Computed values

With r2SCAN, we obtain for CdMo$_3$O$_{12}$Th (space group P6$_3$/m, No. 176) a net moment of 0.00 μB per formula unit.
Calculations on K$_4$Pu$_3$S$_8$Sb (space group R-3m, No. 166) with r2SCAN+rVV10 yield a total spin moment per formula unit of 15.00 μB.
With vdW-DF-cx, we obtain for L10 FeNi (space group P4/mmm, No. 123) a magnetic moment of 3.16 μB per formula unit.
With r2SCAN+rVV10, we obtain for BrF$_2$Na (space group R-3m, No. 166) a net moment per formula unit of 0.00 μB.